Q: What does PBEsol give for trigonal Al$_2$PAs (space group P3m1)?
A: The volume of the unit cell (4 atoms) is 86.61 Å³.

Task: estimate the PET-MAD-S 1.6 (machine-learned potential) result for monoclinic Ag$_8$In$_3$ (space group C2/m).
Answer: volume of the unit cell 408.5 Å³ and number of formula units Z 2

Q: What does Stillinger-Weber (force field) give for Cd6SeTe5 (space group R3)?
A: The volume of the unit cell (hexagonal axes, 36 atoms) is 1183 Å³ and the volume per atom is 32.86 Å³.

Task: estimate the PBE result for tetragonal HfNi$_2$Si$_2$ (space group I4/mmm).
Answer: volume of the unit cell (Z = 2) 136.4 Å³

Q: What does PBEsol give for tetragonal Sc$_2$ZrAlSi (space group P4/mmm)?
A: The volume of the unit cell (5 atoms) is 117.1 Å³ and the volume per atom is 23.42 Å³.

Q: What does r²SCAN+rVV10 give for tetragonal Cs$_2$NaNbS$_4$ (space group I-42m)?
A: The volume of the unit cell (Z = 2) is 499.4 Å³ and the volume per atom is 31.21 Å³.

Task: estimate the PET-OMat-S (machine-learned potential) result for tetragonal Ca$_2$CuAgNiO$_2$S$_2$ (space group I-4m2).
Answer: volume of the unit cell 275.7 Å³, number of formula units Z 2 and volume per atom 15.31 Å³

Task: estimate the r²SCAN+rVV10 result for triclinic In$_2$SiS$_3$ (space group P-1).
Answer: volume of the unit cell (Z = 2) 300.5 Å³